DFT results

[DFT-PBE] hexagonal Mo2CoNiP2 (#189): volume of the conventional unit cell = 220.9 Å³, number of atoms in the cell = 18, volume per atom = 12.27 Å³
[DFT-r2SCAN] orthorhombic AgLiTa2O6 (#65): volume of the conventional unit cell (20 atoms) = 236.8 Å³
[DFT-r2SCAN] rhombohedral PbGe3S2Te2 (#166): volume of the conventional unit cell (hexagonal axes, 24 atoms) = 594.7 Å³
[MACE-MPA-0 (machine-learned potential)] trigonal GeZn2O3 (#156): volume of the conventional unit cell = 83.64 Å³, number of atoms in the cell = 6
[DFT-r2SCAN] cubic Ba2SnGeO6 (#225): volume of the conventional unit cell = 518.4 Å³, number of atoms in the cell = 40, volume per atom = 12.96 Å³
[DFT-r2SCAN] tetragonal LaY5Al4 (#123): volume of the conventional unit cell = 259.2 Å³, number of atoms in the cell = 10
[DFT-HSE06] NaAuSe (Cmcm): volume of the conventional unit cell (Z = 4) = 313.8 Å³
[MACE-MPA-0 (machine-learned potential)] Au2GaSn2 (Cmc21): volume of the conventional unit cell (Z = 4) = 503.5 Å³